{"formula": "Y2Sc3InN6", "sg": "C2", "case": "neutral Sc vacancy (site 3 of 3), 36-atom cell", "xc": "DFT-LDA", "calculated largest Eg near the Fermi energy [eV]": 1.112, "calculated energy gap between occupied and unoccupied states [eV]": 0.000}
{"formula": "Rb2Th2S5", "sg": "Cmce", "case": "calculated at 600 K", "xc": "r²SCAN+rVV10", "κ-weighted median phonon group velocity for transport along the least conductive direction [km s⁻¹]": 1.7, "median relaxation time τ of the heat carriers in the most thermally resistive direction [ps]": 8.0}
{"formula": "Sr3Pd2Cu4", "sg": "C2/m", "xc": "r2SCAN meta-GGA", "Sr-4d N(EF) per eV per Sr atom": 0.39, "Pd-4d N(EF) per eV per Pd atom": 0.18, "Cu-3d N(EF) per eV per Cu atom": 0.094}
{"formula": "Al4SnS7", "sg": "Pc", "xc": "r2SCAN meta-GGA", "vibrational free energy at 50 K [meV/atom]": 49, "vibrational free energy at 100 K [meV/atom]": 46, "vibrational free energy at 200 K [meV/atom]": 32, "vibrational free energy at 298 K [meV/atom]": 9, "vibrational free energy at 600 K [meV/atom]": -100, "vibrational free energy at 1000 K [meV/atom]": -302}
{"formula": "CuGa2AsTe2(116) surface", "sg": "I-4m2", "case": "top layer CuGa2AsTe2, then CuGa2AsTe2, from the bulk band edges", "xc": "r²SCAN+rVV10", "valence band maximum below the vacuum level [eV]": 4.70}
{"formula": "Ca2Pd7GaP3", "sg": "I-4m2", "xc": "r2SCAN meta-GGA", "DOS(EF) [per eV per atom]": 0.41}
{"formula": "LaBiAl2O6", "sg": "R3", "case": "(0001) biaxial strain, ε = +3%", "xc": "r2SCAN meta-GGA", "frequency of the lowest Γ-point optical mode (negative values denote imaginary frequencies) [cm-1]": 64.97, "average high-frequency dielectric constant": 4.988, "orientationally averaged refractive index in the long-wavelength limit": 2.233, "linear birefringence (e-ray index minus o-ray index)": -0.048}
{"formula": "Sr2MgPt4Si3", "sg": "P-4m2", "xc": "r2SCAN meta-GGA", "interband ε2 at 0.5 eV": 84, "interband ε2 at 0.75 eV": 50, "interband ε2 at 1 eV": 30, "interband ε2 at 1.25 eV": 20, "interband ε2 at 1.5 eV": 16, "interband ε2 at 2 eV": 10}